Calculated properties

Q: What does DFT-r2SCAN give for HfTeSe [P3m1, No. 156]?
A: The total magnetic moment is 0.00 μB per formula unit.

Task: estimate the r2SCAN+rVV10 result for ScS (scandium monosulphide) [P6₃/mmc, No. 194].
Answer: net magnetic moment 0.00 μB per formula unit